Simulation summary

Ba4PdPt3Te4 (C2) was studied in HISS, where its energy of mixing from BaPdTe and BaPtTe in the I41md structure equals 0.500 meV/atom.